compound; space group; method; result
MgIrZnSi; P-6m2; r²SCAN; "unscreened Drude ħω_p 5.42 eV; unscreened plasma energy (minimum over polarisation directions) 1.32 eV; lowest plasmon excitation energy 18.19 eV; solar-weighted absorptance of an optically thick sample 49 %; width of the hyperbolic frequency range 0.57 eV"
La3Pd2Al9; #71; r²SCAN; "unscreened Drude ħω_p 2.88 eV; unscreened plasma energy (minimum over polarisation directions) 2.38 eV; lowest plasmon excitation energy 13.46 eV; plasmonic figure of merit −ε′/ε″ at 633 nm 0.09; solar-weighted absorptance of an optically thick sample 41 %; visible light transmittance of a 10 nm film 19 %"
SrMg2PtIn; #107; r²SCAN; "unscreened Drude ħω_p 5.61 eV; unscreened plasma energy (minimum over polarisation directions) 5.47 eV; lowest plasmon excitation energy 10.40 eV; plasmonic figure of merit −ε′/ε″ at 633 nm 1.2; solar-weighted absorptance of an optically thick sample 29 %; visible light transmittance of a 10 nm film 42 %"
Ca2RhCuGa; Imm2; r²SCAN; "unscreened Drude ħω_p 4.43 eV; unscreened plasma energy (minimum over polarisation directions) 2.78 eV; lowest plasmon excitation energy 11.57 eV; plasmonic figure of merit −ε′/ε″ at 633 nm 0.11; solar-weighted absorptance of an optically thick sample 39 %; visible light transmittance of a 10 nm film 35 %"